First-principles data

CaPdAl11 in C2/m | DFT-r2SCAN | reflectivity at 450 nm: 79 % | reflectivity at 550 nm: 78 % | reflectivity at 633 nm: 77 % | reflectivity at 650 nm: 78 %
VMnRuSi in F-43m | DFT-r2SCAN | reflectivity at 450 nm: 64 % | reflectivity at 550 nm: 62 % | reflectivity at 633 nm: 63 % | reflectivity at 650 nm: 63 %
KCo2As2 in I4/mmm | DFT-r2SCAN | reflectivity at 450 nm: 39 % | reflectivity at 550 nm: 36 % | reflectivity at 633 nm: 53 % | reflectivity at 650 nm: 53 %
Ca2MgCu4Ga3 in P-4m2 | DFT-r2SCAN | reflectivity at 450 nm: 63 % | reflectivity at 550 nm: 75 % | reflectivity at 633 nm: 74 % | reflectivity at 650 nm: 76 %